{"formula": "monoclinic Sb2RuFeO6", "sg": "Cm", "xc": "PBEsol", "total magnetic moment per atom [μ_B/atom]": 0.45}
{"formula": "tetragonal GaPt2Cr", "sg": "P4/mmm", "xc": "r2SCAN+SOC", "total magnetic moment per atom [μ_B/atom]": 0.00}
{"formula": "tetragonal Ta3Ti", "sg": "P4/mmm", "xc": "r2SCAN", "total magnetic moment per atom [μ_B/atom]": 0.00}
{"formula": "tetragonal Al3Ni2Co3Ti2", "sg": "P4mm", "xc": "WC", "total magnetic moment per atom [μ_B/atom]": 0.00}
{"formula": "monoclinic TaHfO3N", "sg": "P21", "xc": "HSE06", "total magnetic moment per atom [μ_B/atom]": 0.00}
{"formula": "monoclinic Co2Sr3O5Br2", "sg": "C2", "xc": "r2SCAN+U+rVV10", "total magnetic moment per atom [μ_B/atom]": 0.00}
{"formula": "trigonal Sn3V2Se10", "sg": "P-3m1", "case": "under 4 GPa pressure", "xc": "HSE06+D3(BJ)", "total magnetic moment per atom [μ_B/atom]": 0.13}
{"formula": "4H-barium manganite", "xc": "HSE06", "total magnetic moment per atom [μ_B/atom]": 0.00}
{"formula": "rhombohedral ordered Ba1.5Sr0.5PbTiO6", "sg": "R-3", "xc": "r2SCAN", "total magnetic moment per atom [μ_B/atom]": 0.00}
{"formula": "orthorhombic In9Ag2Eu3", "sg": "Immm", "xc": "r2SCAN", "total magnetic moment per atom [μ_B/atom]": 0.00}
{"formula": "cubic sodium triniobate (NaNb3O8)", "sg": "Ia-3", "xc": "HSE06", "total magnetic moment per atom [μ_B/atom]": 0.00}
{"formula": "CaCuF4", "sg": "Pnc2", "xc": "r2SCAN", "total magnetic moment per atom [μ_B/atom]": 0.17}
{"formula": "FeAlTiO5", "sg": "Cmc21", "xc": "r2SCAN", "total magnetic moment per atom [μ_B/atom]": 0.00}
{"formula": "hexagonal MoZrN2", "sg": "P63/mmc", "xc": "r2SCAN", "total magnetic moment per atom [μ_B/atom]": 0.00}
{"formula": "Na6PdCl8", "sg": "Fm-3m", "xc": "r2SCAN", "total magnetic moment per atom [μ_B/atom]": 0.00}
{"formula": "HfP2S6", "sg": "Fdd2", "xc": "r2SCAN+rVV10", "total magnetic moment per atom [μ_B/atom]": 0.00}